Formula	Space group	System	Functional	Calculated band gap E$_g$ [eV]
Bi$_3$PTe$_2$Br$_2$	R3m, rhombohedral	-	HSE06	1.0
Al$_4$Pt$_2$W$_2$Nb	C222, orthorhombic	at 8 GPa	r2SCAN	0.0
K2HfTiO5	Cmc21	-	HSE06	5.4
Ti$_2$Hf$_3$S$_5$Se$_5$	Cm, monoclinic	-1% biaxial strain in the (010) plane	HISS	1.0
Ba$_2$PI	R-3m, rhombohedral	-	HSE06	1.9
NaNpO3	Cc	-	r2SCAN	0.9
K2Ni2CrSe4	C2/m	-	HSE06	0.0
Al$_7$PAs$_2$Sb$_4$	R3m, rhombohedral	at 4 GPa	r2SCAN0	2.0
Tl2CdPbS4	I-42m	-	GLLB-SC	1.3
In$_2$Rb$_2$As$_2$O	C2/m, monoclinic	-	HSE06	1.6
Ba$_3$HfO$_6$	P2/m, monoclinic	-	r2SCAN	2.7
ordered Mg$_{0.75}$Zn$_{0.25}$O	Pmm2, orthorhombic	at 4 GPa	LC-ωPBE	8.9
Cd$_2$BeTe$_3$	P3m1, trigonal	+2.4% biaxial strain in the (0001) plane, other dimensions held	mBEEF	1.5
Al2Ge2O7	P-1	-	HSE06	5.3
SrPtO3	Imma	-	LAK	0.5
PtSr$_2$O$_4$	Cmce, orthorhombic	-	HSE06	1.6